- Lu4Ir2AgAuC2 (I4/mmm): MACE-MPA-0 (machine-learned potential) GH 46.94 GPa, E_Hill 126.2 GPa, elastic constant C11 153.4 GPa, elastic constant C12 98.64 GPa, elastic constant C13 103.1 GPa, elastic constant C33 400.1 GPa
- Ti2TaMn (I4/mmm): PET-OMat-S (machine-learned potential) GH 58.98 GPa, E_Hill 157.1 GPa, elastic constant C11 221.4 GPa, elastic constant C12 153.8 GPa, elastic constant C13 101.6 GPa, elastic constant C33 242.3 GPa